Compound	Theory	Minimum interfacial distance [Å]	Interface dipole (ID) [eV]
Pt2B(0001) on top of CuGaS2(101)	r²SCAN+rVV10	2.28	0.12